| Formula | Space group | Functional | Conventional cell volume (10 atoms) [Å³] |
|---|---|---|---|
| BaIrRhSi₂ | I4̄m2 | r²SCAN | 206.0 |